DFT results

Within r²SCAN, Co4 Ga3 Ge1 (R-3m) is found to have a cell volume V (hexagonal axes) of 281.3 Å³ and a number of atoms in the cell of 24.
La4PS7 (P-4m2) was studied in HISS, where its unit cell volume (12 atoms) equals 268.6 Å³.